r2SCAN meta-GGA run on Pd₃Pt₄In₂ (C2/m) finished: elastic stiffness C46 = 7.4 GPa